Formula, Symmetry, Case, Functional, Remark, Result
amorphous Si3N4, -, "Yb on Si's site, mean over sites", HSE06, this method failed its lab check in oxides; a learned potential made the glass, (0/−1) charge transition level above the VBM 0.80 eV; (0/−1) charge transition level below the CBM 3.41 eV; (−1/−2) charge transition level above the VBM 3.82 eV; (−1/−2) charge transition level below the CBM 0.39 eV
zinc-blende GaAs, F-43m, Si on As's site next to a vacancy of As, HSE06, -, (+2/0) charge transition level above the VBM 0.29 eV; (+2/0) charge transition level below the CBM 1.06 eV; (0/−2) charge transition level above the VBM 1.04 eV; (0/−2) charge transition level below the CBM 0.31 eV
Li4Ca(BO3)2, Pnnm, La_Ca center, r2SCAN with HSE06 band edges, further charges may be stable, (+1/−1) charge transition level above the VBM 5.73 eV; (+1/−1) charge transition level below the CBM 0.95 eV
ordered Hf0.75Zr0.25O2, P-1, Nb_Zr center, r2SCAN with HSE06 band edges, -, (0/−1) charge transition level above the VBM 4.27 eV
SrSeO3, P21/c, "Cl on O's site, site 4e at 0.35 -0.06 0.77", HSE06, -, (+1/0) charge transition level above the VBM 2.51 eV; (+1/0) charge transition level below the CBM 3.37 eV; (0/−1) charge transition level above the VBM 3.02 eV; (0/−1) charge transition level below the CBM 2.87 eV
Ag2Al2TeSe3, C2, Ag vacancy, r2SCAN+rVV10 with HSE06 band edges, -, (0/−1) charge transition level above the VBM 0.09 eV; (0/−1) charge transition level below the CBM 2.10 eV
Mg2InSbN4, Pmn21, "C_N center, site 2a at 0 0.35 0.1", r2SCAN with HSE06 band edges, -, (0/−1) charge transition level above the VBM 1.83 eV; (0/−1) charge transition level below the CBM 0.41 eV
Cu2InAlTe4, I-4, Cu_In center, r2SCAN+rVV10 with HSE06 band edges, -, (0/−1) charge transition level above the VBM 0.15 eV; (0/−1) charge transition level below the CBM 1.40 eV; (−1/−2) charge transition level above the VBM 0.50 eV; (−1/−2) charge transition level below the CBM 1.05 eV
V2O3(SeO4)2, C2/c, O_i center, r2SCAN with HSE06 band edges, further charges may be stable, (+2/+1) charge transition level above the VBM 1.82 eV; (+2/+1) charge transition level below the CBM 1.92 eV; (+1/0) charge transition level above the VBM 1.86 eV; (+1/0) charge transition level below the CBM 1.87 eV
ZrSiO4, I41/amd, La on Zr's site next to N on O's site, PBE0, La_Zr–N_O(+4) may not be converged; La_Zr–N_O(+3) may not be converged; the host may rearrange around La_Zr–N_O(+3); the host may rearrange around La_Zr–N_O(+4), (+4/+3) charge transition level above the VBM 1.20 eV
Cu2HgSiSe2S2, Fmm2, H_i center, HSE06, -, (+1/−1) charge transition level above the VBM 1.14 eV; (+1/−1) charge transition level below the CBM 0.18 eV
monoclinic ZrO2, -, Nb_Zr–F_i pair, HSE06, Nb_Zr–F_i can rearrange into a lower defect, (+1/0) charge transition level above the VBM 1.00 eV; (+1/0) charge transition level below the CBM 4.21 eV; (0/−1) charge transition level above the VBM 3.96 eV; (0/−1) charge transition level below the CBM 1.24 eV; (−1/−2) charge transition level above the VBM 4.54 eV; (−1/−2) charge transition level below the CBM 0.66 eV
low quartz (SiO2), -, Ga_Si–S_O pair, HSE06, Ga_Si–S_O(+3) has rearranged away from the named sites; Ga_Si–S_O(+3) may not be converged, (+3/+2) charge transition level above the VBM 0.70 eV; (+3/+2) charge transition level below the CBM 7.08 eV
Hf3O3N2, Cm, "S_N center, site 2a at 0.62 0 0.69", HSE06, -, (+1/−2) charge transition level above the VBM 4.04 eV; (+1/−2) charge transition level below the CBM 0.39 eV
Zn4P6N12S, I-43m, C_N center, HSE06, -, (+1/0) charge transition level above the VBM 0.26 eV; (+1/0) charge transition level below the CBM 5.56 eV; (0/−1) charge transition level above the VBM 2.40 eV; (0/−1) charge transition level below the CBM 3.42 eV
RuTe2, Pa-3, Br_Te center, HSE06, -, (+1/0) charge transition level above the VBM 0.74 eV; (+1/0) charge transition level below the CBM 0.00 eV
orthorhombic cordierite Mg2Al4Si5O18, -, "V_O center, site 16m at 0.08 0.06 0.15", r2SCAN with HSE06 band edges, -, (+2/0) charge transition level above the VBM 3.00 eV; (+2/0) charge transition level below the CBM 3.73 eV
h-BN, -, Mg_B–V_N pair, PBE0, at or just beyond a band edge in HSE06, (+2/+1) charge transition level above the VBM 0.33 eV; (+2/+1) charge transition level below the CBM 5.97 eV
W2MoSe2S4, P-6m2, "F_S center, site 2h at 1/3 2/3 0.41", r2SCAN+rVV10 with HSE06 band edges, -, (0/−1) charge transition level above the VBM 1.42 eV; (0/−1) charge transition level below the CBM 0.06 eV
La2ZnPtO6, P21/c, Al on Zn's site, DD-RSH-CAM, -, (+1/0) charge transition level above the VBM 2.90 eV; (+1/0) charge transition level below the CBM 1.36 eV; (0/−1) charge transition level above the VBM 3.20 eV; (0/−1) charge transition level below the CBM 1.06 eV
diamond (C), -, N_C–V_C pair, r2SCAN, -, (+1/0) charge transition level above the VBM 0.46 eV; (0/−1) charge transition level above the VBM 2.13 eV; (−1/−2) charge transition level above the VBM 4.30 eV
Hf7ZrO16, P1, "O vacancy, site 1a at 0.19 0.55 0.4", DD-RSH-CAM, -, (+2/+1) charge transition level above the VBM 4.29 eV; (+2/+1) charge transition level below the CBM 2.67 eV; (+1/0) charge transition level above the VBM 4.81 eV; (+1/0) charge transition level below the CBM 2.14 eV
rock salt MgS, -, N_S center, r2SCAN with HSE06 band edges, -, (0/−1) charge transition level above the VBM 0.85 eV; (0/−1) charge transition level below the CBM 2.95 eV
cubic Sc2O3, Ia-3, Si on Sc's site next to Si on Sc's site, r2SCAN, some electrons of Si_Sc–Si_Sc(-4) may be the host's own, (−2/−4) charge transition level above the VBM 4.55 eV
ZnSiAsP, Cc, H_i center, r2SCAN with HSE06 band edges, -, (+1/−1) charge transition level above the VBM 1.02 eV; (+1/−1) charge transition level below the CBM 0.79 eV
MgAl2SiN4, I-42m, V_Al center, r2SCAN with HSE06 band edges, -, (−2/−3) charge transition level above the VBM 3.40 eV; (−2/−3) charge transition level below the CBM 1.09 eV
CuAu-ordered Ga0.5Al0.5As, -, As_Al center, HSE06, -, (+2/+1) charge transition level above the VBM 0.64 eV; (+2/+1) charge transition level below the CBM 1.20 eV; (+1/0) charge transition level above the VBM 1.05 eV; (+1/0) charge transition level below the CBM 0.79 eV
K3VO3S, P21/m, Si_V center, HSE06, -, (0/−1) charge transition level above the VBM 0.99 eV; (0/−1) charge transition level below the CBM 3.35 eV
2H-WSe2, -, V_W center, r2SCAN, -, (0/−1) charge transition level above the VBM 0.32 eV; (−1/−2) charge transition level above the VBM 0.73 eV; (−2/−3) charge transition level above the VBM 1.19 eV
Ba2Nb2O7, Cmc21, "Ti on Nb's site, site 4a at 0 0.44 0.99", HSE06, -, (+2/+1) charge transition level above the VBM 1.02 eV; (+2/+1) charge transition level below the CBM 3.24 eV; (+1/−1) charge transition level above the VBM 1.09 eV; (+1/−1) charge transition level below the CBM 3.17 eV
T2-MgAl2C2, P-3m1, interstitial Al, HSE06, further charges may be stable, (+3/+2) charge transition level above the VBM 1.32 eV; (+3/+2) charge transition level below the CBM 1.17 eV; (+2/+1) charge transition level above the VBM 1.84 eV; (+2/+1) charge transition level below the CBM 0.65 eV; (+1/0) charge transition level above the VBM 2.48 eV; (+1/0) charge transition level below the CBM 0.01 eV
amorphous TiO2, -, "F_i center, mean over sites", r2SCAN, the same calculation in HSE06 failed its lab check; a learned potential made the glass, (0/−1) charge transition level above the VBM 0.39 eV